Crystal & Space group & System & Functional & Calculated band-gap energy [eV] \\
\hline
L12 Pd3Sn & #221 & biaxially strained by +1.5% in the (111) plane & r²SCAN & 0.00 \\
BaAl2Se2Te2 & Cccm & -1% uniaxial strain along [100] & DFT-LDA & 2.01 \\
Nb-W-Al compound NbWAl6 & #12 & - & WC & 0.00 \\
Li3Y2NpSe6 (lithium yttrium neptunium selenide) & #12 & - & HSE & 1.70 \\
YV0.5Cr0.5O3 & #62 & random solid solution & HSE & 2.90 \\
Cs3Cd4F12 & Im-3m & - & r²SCAN & 0.00 \\
BaAgSn3 & I4mm & on the lattice of BaCuSn3 & AM05 & 0.00 \\
ZrSn2Se6 (zirconium tin selenide) & #162 & - & rev-vdW-DF2 & 0.00 \\